{"formula": "cubic cadmium selenide", "sg": "F-43m", "xc": "PBEsol", "unit cell volume [Å³]": 225.9, "number of atoms in the cell": 8}
{"formula": "indium copper oxide InCu₇O₄", "sg": "P2/m", "xc": "MACE-MPA-0+D3(BJ) (machine-learned potential)", "unit cell volume (Z = 1) [Å³]": 162.3, "volume per atom [Å³]": 13.53}
{"formula": "niobium tungsten molybdenum sulfide NbWMoS₆", "sg": "P3m1", "xc": "LDA", "unit cell volume [Å³]": 153.9, "number of formula units Z": 1, "volume per atom [Å³]": 17.10}
{"formula": "W₃Mo intermetallic", "sg": "Cmmm", "xc": "r²SCAN", "unit cell volume [Å³]": 126.7, "number of formula units Z": 2, "volume per atom [Å³]": 15.84}
{"formula": "SrSn2", "sg": "P4332", "xc": "PBE", "unit cell volume (12 atoms) [Å³]": 426.0}
{"formula": "TlAlPo2", "sg": "I4/mcm", "xc": "r2SCAN+rVV10", "unit cell volume (16 atoms) [Å³]": 525.3, "volume per atom [Å³]": 32.83}
{"formula": "sodium zinc tin sulfide Na₂ZnSnS₄", "sg": "I-42m", "xc": "B3LYP", "unit cell volume (16 atoms) [Å³]": 413.8}
{"formula": "barium tantalum iridium selenide Ba₂TaIrSe₆", "sg": "P-3m1", "xc": "HSEsol", "unit cell volume (10 atoms) [Å³]": 254.7, "volume per atom [Å³]": 25.47}
{"formula": "tantalum niobium carbide Ta₃NbC₄", "sg": "Pmmm", "xc": "PBEsol", "unit cell volume [Å³]": 87.67, "number of formula units Z": 1}
{"formula": "CuPd₂Sn intermetallic", "sg": "P4/mmm", "xc": "PET-OMAD-S (machine-learned potential)", "unit cell volume (Z = 1) [Å³]": 60.19, "volume per atom [Å³]": 15.05}
{"formula": "HI₂La", "sg": "Cmcm", "xc": "r2SCAN+D3(BJ)", "unit cell volume (Z = 4) [Å³]": 481.3}
{"formula": "MoSe₇TeW₃", "sg": "P3m1", "xc": "rev-vdW-DF2", "unit cell volume (12 atoms) [Å³]": 259.2}
{"formula": "Cu₃Al intermetallic", "sg": "I4/mmm", "xc": "r2SCAN-L", "unit cell volume [Å³]": 97.76, "number of formula units Z": 2}
{"formula": "platinum telluride PtTe", "sg": "R-3m", "xc": "r2SCAN+rVV10", "unit cell volume (hexagonal axes) [Å³]": 291.8, "number of atoms in the cell": 12}
{"formula": "K2MgPd2", "sg": "P4/nmm", "xc": "PBEsol", "unit cell volume [Å³]": 333.5, "number of formula units Z": 2}
{"formula": "Pb₃SSn₃Te₅", "sg": "Cm", "xc": "HSE06", "unit cell volume [Å³]": 783.6, "number of atoms in the cell": 24}